DFT results

| Crystal | Symmetry | Theory | Result |
|---|---|---|---|
| 6H-Ba3DyO9Ru2 | - | DFT (r2SCAN) | G-modulus 56 GPa; E-modulus 148 GPa |
| orthorhombic CaSc3Se4 (calcium scandium selenide) | Cmmm | DFT (r2SCAN) | wavelength of the dip in R(λ) 530 nm; dip reflectivity R_dip 5 % |